Simulation summary

V3Os2Be2 (Cmm2) by r²SCAN -> cell volume V 171.2 Å³, number of atoms in the cell 14
NbSnPtTe6 (R3) by r2SCAN+rVV10 -> unit-cell volume (hexagonal axes, 27 atoms) 788.9 Å³
In2AsSb (Pmn21) by PBEsol -> cell volume 250.7 Å³, number of formula units Z 2, volume per atom 31.34 Å³
Fe6Ga4Si5Ge3 (Amm2) by r²SCAN -> volume of the conventional unit cell 458.1 Å³, number of atoms in the cell 36
Rb2PuO2Br4 (C2/m) by r2SCAN+U -> unit cell volume 569.3 Å³, number of formula units Z 2, volume per atom 31.63 Å³
Hf2ZnAl (P4/mmm) by PBEsol -> cell volume 71.00 Å³, number of formula units Z 1
Mg6PdSb2 (P-62m) by r²SCAN -> unit cell volume (9 atoms) 197.4 Å³
Cs5Ca10Br2Cl2F21 (C2) by r²SCAN -> cell volume (Z = 4) 2990 Å³